According to PBEsol, La₈In₆AlTl in Fmm2 has a conventional cell volume of 2002 Å³, a number of formula units Z of 4 and a volume per atom of 31.28 Å³.